DFT results

compound & space group & case & theory & remark & result \\
\hline
Fe2Pt9Ga & P4/mmm & - & DFT-r2SCAN & - & convex hull distance ΔE$_{hull}$ 6 meV/atom; atomization energy per atom 5.63 eV per atom; DOS at E$_F$ 0.69 per eV per atom; Sommerfeld constant without mass enhancement 19.6 mJ/(mol K²); ρ 18.18 g/cm3; formation energy with SOC -0.329 eV per atom \\
Ba$_6$GaSi$_2$ & Immm & - & DFT-r2SCAN & - & convex hull distance ΔE$_{hull}$ 70 meV/atom; atomization energy per atom 3.05 eV per atom; DOS at E$_F$ 0.26 per eV per atom; Sommerfeld constant without mass enhancement 5.49 mJ/(mol K²); ρ 4.23 g/cm3 \\
MgFeGa & Cmcm & - & PET-OMat, harmonic, at constant volume, on a structure that the potential relaxed and DFT didn't & - & constant-volume heat capacity C$_V$ at 298 K (MLIP, harmonic approximation) 69.9 J/(mol K) \\
Nb$_4$CrSi$_3$ & I4/mcm & - & r2SCAN, quasi-harmonic to first order, at constant pressure, with the electrons' part, if any & - & heat capacity at constant pressure at 300 K (r2SCAN) 180.8 J/(mol K) \\
IrCuGaAl & Cmme & - & DFT-r2SCAN & - & convex hull distance ΔE$_{hull}$ 17 meV/atom; atomization energy per atom 4.92 eV per atom; DOS at E$_F$ 0.09 per eV per atom; Sommerfeld constant without mass enhancement 0.80 mJ/(mol K²); ρ 10.93 g/cm3; formation energy with SOC -0.544 eV per atom \\
Ti2W4MnCo & P-4m2 & 1 + 1 superlattice & PBEsol+DMFT & - & electronic specific-heat coefficient γ 22.944 mJ/(mol K²) \\
L12 NbCo$_3$ & Pm-3m & - & DFT-r2SCAN & - & convex hull distance ΔE$_{hull}$ 61 meV/atom; atomization energy per atom 5.16 eV per atom; DOS at E$_F$ 0.67 per eV per atom; Sommerfeld constant without mass enhancement 6.32 mJ/(mol K²); ρ 9.43 g/cm3 \\
post-perovskite CaRhO$_3$ & - & - & PBEsol+DMFT & - & electronic specific-heat coefficient γ 18.330 mJ/(mol K²) \\
Ni$_5$Ir$_4$Ga$_4$ & I4/m & - & DFT-r2SCAN & - & convex hull distance ΔE$_{hull}$ 49 meV/atom; atomization energy per atom 5.11 eV per atom; DOS at E$_F$ 0.61 per eV per atom; Sommerfeld constant without mass enhancement 18.6 mJ/(mol K²); ρ 13.51 g/cm3; formation energy with SOC -0.253 eV per atom \\
Ni$_{50}$Pd$_{50}$ metallic glass & - & - & DFT-r2SCAN & a learned potential made the glass; some cells are partly ordered & S$_{vib}$ at T = 300 K 4.26 k_B per atom; ZPVE 29.7 meV/atom \\
BaSrRuO$_4$ & I4mm & - & DFT-r2SCAN & - & convex hull distance ΔE$_{hull}$ 19 meV/atom; atomization energy per atom 5.38 eV per atom; DOS at E$_F$ 0.25 per eV per atom; Sommerfeld constant without mass enhancement 4.13 mJ/(mol K²); ρ 6.37 g/cm3 \\
Y3Rh2Ge & Cmcm & - & PET-MAD, harmonic, on a structure that the potential relaxed and DFT didn't & - & edge ratio ν$_{high}$/ν$_{low}$ of the lowest-lying vibrational band gap predicted by an ML potential (1 for a gapless spectrum) 1; zero-point energy from a machine-learned potential 23.2 meV/atom; S$_{vib}$ (298 K, MLIP) 237.0 J/(mol K) \\